| Formula | Symmetry | Theory | Result |
|---|---|---|---|
| MgCdZn2S3Se | #8 | HSE06 | avg. distance from Cd to its 4 NNs 2.553 Å; avg. distance from Mg to its 4 NNs 2.476 Å |
| La2W2N5H | #38 | r2SCAN | density 9.53 g cm⁻³; energy relative to competing phases -1 meV/atom; cohesive energy per atom 6.13 eV atom⁻¹; DOS at the Fermi level 0.25 per eV per atom |